DFT results

When Ir3LiO8 [P2_1/c] is calculated with r2SCAN, the unit cell volume (24 atoms) is 248.9 Å³ and the volume per atom is 10.37 Å³.
When InCu2Se3 [Cc] is calculated with HSE06+D3, the unit cell volume (24 atoms) is 530.9 Å³ and the volume per atom is 22.12 Å³.
We ran r2SCAN+U on TiInO3 [P-3] and found that its unit cell volume is 277.2 Å³ and its number of atoms in the cell is 20.
We ran r2SCAN+D3(BJ) on TiCaH5 [Imma] and found that its unit cell volume (Z = 4) is 308.1 Å³.
We ran PET-OMAD-S (machine-learned potential) on AlScPAs [P-4m2] and found that its unit cell volume (8 atoms) is 192.1 Å³.
When Hf3TiCr2Si4 [Amm2] is calculated with r2SCAN, the unit cell volume is 309.1 Å³ and the number of formula units Z is 2.
We ran LDA+U on NiO [R-3m] and found that its unit cell volume (hexagonal axes, 6 atoms) is 49.47 Å³ and its volume per atom is 8.245 Å³.
We ran MACE-MPA-0 (machine-learned potential) on GeSiO4 [P2_1/c] and found that its unit cell volume is 106.4 Å³ and its number of formula units Z is 2.